DFT results

Compound; Space group; System; Functional; Result
triclinic C17H12N2O; #2; -; r2SCAN+rVV10 shifted to the HSE06 gap; "calculated onset above band gap 0.02 eV; onset of direct absorption at 10 per μm 2.66 eV; direct absorption at 589 nm 0.00 per μm; efficiency of an ideal solar cell 0.5 μm thick by direct absorption 9.6 %"
CsRhNp2S4; Cmcm; -; r2SCAN meta-GGA; "nearest neighbours (Rh–S) 2.31 Å; nearest neighbours (Np–S) 2.74 Å; nearest neighbours (Cs–S) 3.35 Å"
ScHCl; R-3m; electrons; HSE06 with spin–orbit coupling; "highest power factor over relaxation time (300 K) 4.7 ×10¹⁰ W/(m K² s); highest power factor over relaxation time (600 K) 12 ×10¹⁰ W/(m K² s); highest power factor over relaxation time (900 K) 17 ×10¹⁰ W/(m K² s)"
AlMoB MAB phase; #63; electrons as charge carriers; HSE06 with spin–orbit coupling; "Seebeck coefficient at 900 K (doping 1e+18 per cm³) -18 μV/K; Seebeck coefficient at 900 K (doping 1e+19 per cm³) -18 μV/K; Seebeck coefficient at 900 K (doping 1e+20 per cm³) -18 μV/K; Seebeck coefficient at 900 K (doping 1e+21 per cm³) -19 μV/K"